formula & symmetry & case & theory & result \\
\hline
rhombohedral KCd$_{4}$As$_{3}$ & R$\bar{3}$m, no. 166 & - & r2SCAN+rVV10 & electric field gradient V$_{zz}$ at K -0.77 ×10²¹ V/m²; EFG asymmetry parameter η at the K site 0.00; size of the K NMR quadrupolar coupling C$_{Q}$ 1.12 MHz; highest-frequency K NQR line 0.562 MHz \\
cubic RbKSe & F$\bar{4}$3m, no. 216 & - & PET-OMat-S (machine-learned potential) & bulk modulus 14 GPa \\
Sr4Ag3Ge & Pmm2 & - & r²SCAN & K 31.8 GPa \\
monoclinic Mg$_{3}$Al$_{2}$P$_{4}$ & C2/c, no. 15 & - & r²SCAN & isotropic aggregate V$_{S}$ 3.626 km s⁻¹; Debye temperature from elastic wave velocities 443.9 K \\
orthorhombic Si$_{2}$N$_{2}$O(010) on a trigonal SrMg$_{2}$Bi$_{2}$(10$\bar{1}$1) substrate & - & - & r2SCAN+rVV10 & interface separation energy 1.62 J m⁻²; shortest distance across the interface 2.05 Å; interface dipole potential step ΔV 1.15 eV \\
monoclinic InGa$_{3}$TeSe$_{3}$ & Cm, no. 8 & - & HSE06+D3 & mean interlayer d-spacing 8.509 Å \\
Ir2SbAsS2 & P21 & - & PBEsol & calculated energy band gap 1.13 eV \\
tetragonal Sr$_{5}$Sn$_{2}$Ge & P4/mbm, no. 127 & - & r²SCAN & E$_{form}$ -0.74 eV atom⁻¹ \\
trigonal HfGe$_{3}$ & P$\bar{3}$m1, no. 164 & - & r²SCAN & net magnetic moment μ 0.00 μB per atom \\
orthorhombic RaGa$_{4}$O$_{7}$ & Pnma, no. 62 & - & HSE06 & calculated energy band gap 4.47 eV \\
Ca2NiRh5B2 & P4/mbm & - & PBEsol & net magnetic moment μ 0.10 μB per atom \\
MnCo2Ni8 & C2/m & - & r²SCAN & plasma frequency 5.30 eV; rms band velocity at the Fermi level 3.94 ×10⁵ m/s; product of resistivity and mean free path 10.6 ×10⁻¹⁶ Ω m²; ħω_p,min 5.04 eV; largest principal value of ω$_{p}$ 5.57 eV; ρλ product along the best axis 9.86 ×10⁻¹⁶ Ω m² \\
hexagonal Au$_{3}$Sn & P6$_{3}$/mmc, no. 194 & - & optPBE-vdW & mean atomic volume 20.2 A^3/atom \\
orthorhombic Gd$_{2}$B$_{3}$C$_{2}$ & Cmmm, no. 65 & +0.75% uniaxial strain along [001] & HSE06 & density of states N(E) averaged over approximately E$_{F}$ ± 0.2 eV 0.215 states/eV per atom; near-E$_{F}$ spin polarization 13.29 %; largest atomic spin magnetic moment 7.062 Bohr magnetons \\
monoclinic AgHfVO$_{5}$ & C2/c, no. 15 & electron carriers & HSE06 with spin–orbit coupling & absolute Seebeck coefficient S(T = 900 K) at doping level N = 1e+18 cm⁻³ -758 μV/K; absolute Seebeck coefficient S(T = 900 K) at doping level N = 1e+19 cm⁻³ -560 μV/K; absolute Seebeck coefficient S(T = 900 K) at doping level N = 1e+20 cm⁻³ -362 μV/K; absolute Seebeck coefficient S(T = 900 K) at doping level N = 1e+21 cm⁻³ -174 μV/K \\
VCo$_{2}$Ga in contact with c-BN(001) & - & - & r²SCAN & specific interface energy γ$_{i}$ 4.68 J m⁻² \\